First-principles data

| Compound | Symmetry | Functional | Remark | Result |
|---|---|---|---|---|
| cubic BiKCs$_{2}$F$_{6}$ | Fm-3m, no. 225 | DFT-HSE06 | - | unit cell volume 908.0 Å³; number of atoms in the cell 40 |
| trigonal Ga$_{2}$Mo$_{3}$VC$_{2}$ | P3m1, no. 156 | r2SCAN+SOC | - | unit cell volume (Z = 1) 102.8 Å³ |
| orthorhombic Ba$_{2}$SeTe | Pmmn, no. 59 | DFT-r2SCAN | - | unit cell volume 322.7 Å³; number of formula units Z 2 |
| zinc-blende aluminum nitride | - | PBEsol+D3 | - | unit cell volume (Z = 4) 83.56 Å³; volume per atom 10.45 Å³ |
| zinc-blende magnesium selenide | - | DFT-r2SCAN | - | unit cell volume (Z = 4) 210.3 Å³ |
| trigonal In$_{2}$PSb | P3m1, no. 156 | PBE+D3(BJ) | - | conventional cell volume 119.3 Å³; number of formula units Z 1; volume per atom 29.84 Å³ |
| orthorhombic potassium tetrachlorochromate(II) | Cmce, no. 64 | DFT-r2SCAN | - | volume of the conventional unit cell (Z = 4) 766.9 Å³ |
| trigonal HfCu$_{2}$P$_{2}$ | P-3m1, no. 164 | DFT-HSE06 | - | conventional cell volume 77.15 Å³; number of atoms in the cell 5 |
| La2Mg3Zn3Ge3 | P-62m | DFT-r2SCAN | - | cell volume (11 atoms) 228.1 Å³; volume per atom 20.74 Å³ |
| WRh3 | P63/mmc | rSCAN | - | conventional cell volume (Z = 2) 112.0 Å³; volume per atom 14.00 Å³ |
| monoclinic Pd$_{8}$Fe$_{3}$ | C2/m, no. 12 | DFT-r2SCAN | - | cell volume 315.5 Å³; number of formula units Z 2 |
| cubic AlCu | Pm-3m, no. 221 | PET-OMAD-S (machine-learned potential) | - | conventional cell volume (2 atoms) 25.81 Å³; volume per atom 12.90 Å³ |
| tetragonal GaNi$_{2}$Mg | P4$_{2}$/mmc, no. 131 | DFT-r2SCAN | - | volume of the conventional unit cell (16 atoms) 203.2 Å³ |
| monoclinic Nb$_{2}$BaO$_{3}$N$_{2}$ | C2/m, no. 12 | r2SCAN+rVV10 | - | conventional cell volume (48 atoms) 659.5 Å³ |
| orthorhombic TiTa$_{2}$C$_{3}$ | Immm, no. 71 | DFT-PBEsol | - | volume of the unit cell (Z = 2) 127.8 Å³; volume per atom 10.65 Å³ |
| monoclinic iron tetraphosphide | C2/c, no. 15 | DFT-PBE | - | unit cell volume (Z = 4) 293.6 Å³ |
| Mg3Pd2Au | P4/mmm | DFT-r2SCAN | - | cell volume (Z = 1) 97.86 Å³; volume per atom 16.31 Å³ |
| monoclinic Ga$_{2}$Ag$_{5}$Mg$_{4}$ | C2/m, no. 12 | DFT-r2SCAN | - | volume of the unit cell 392.3 Å³; number of atoms in the cell 22 |
| monoclinic BaN$_{3}$Cl | P2$_{1}$/m, no. 11 | DFT-r2SCAN | - | volume of the conventional unit cell (10 atoms) 194.4 Å³ |
| monoclinic Ga$_{2}$La$_{2}$Ge | C2/m, no. 12 | DFT-r2SCAN | - | conventional cell volume (20 atoms) 507.8 Å³ |
| cubic Fe$_{4}$CoTi | F-43m, no. 216 | DFT-r2SCAN | doubtful | unit cell volume (Z = 4) 301.4 Å³; volume per atom 12.56 Å³ |
| TbPdAl5 | P4/mmm | PET-OMat-S (machine-learned potential) | - | volume of the unit cell 129.7 Å³; number of atoms in the cell 7; volume per atom 18.53 Å³ |
| rock-salt strontium telluride | - | DFT-HSE06 | - | cell volume V 300.2 Å³; number of atoms in the cell 8; volume per atom 37.53 Å³ |
| trigonal TiTlCsCl$_{6}$ | P312, no. 149 | r2SCAN+rVV10 | - | unit cell volume (9 atoms) 311.8 Å³; volume per atom 34.64 Å³ |
| monoclinic sodium copper trifluoride | P2$_{1}$/c, no. 14 | DFT-r2SCAN | - | volume of the unit cell 232.8 Å³; number of formula units Z 4; volume per atom 11.64 Å³ |
| CaBePH | P3m1 | HSEsol | - | cell volume 52.63 Å³; number of formula units Z 1 |
| rhombohedral Co$_{4}$TiZr | R-3m, no. 166 | DFT-r2SCAN | - | unit cell volume (hexagonal axes) 476.3 Å³; number of formula units Z 6; volume per atom 13.23 Å³ |
| orthorhombic CuRuTa$_{2}$ | Cmmm, no. 65 | SevenNet-0 (machine-learned potential) | doubtful: it relaxed to a cell whose proportions differ from the given one's by over 8% | volume of the unit cell 126.2 Å³; number of atoms in the cell 8 |
| monoclinic ordered W$_{0.5}$Mo$_{0.5}$O$_{3}$ | C2/m, no. 12 | DFT-PBE | - | conventional cell volume 219.6 Å³; number of atoms in the cell 16; volume per atom 13.72 Å³ |
| HfZrGeSiSe8 | I-4 | MACE-MPA-0 (machine-learned potential) | - | unit cell volume 551.5 Å³; number of formula units Z 2; volume per atom 22.98 Å³ |
| orthorhombic CdRh$_{2}$Ba | Pmmn, no. 59 | PET-OMat-S (machine-learned potential) | - | unit cell volume (Z = 2) 212.4 Å³; volume per atom 26.55 Å³ |
| tetragonal BiMn$_{2}$NaO$_{4}$ | P4/nmm, no. 129 | PBE+U | - | cell volume V 262.1 Å³; number of formula units Z 2 |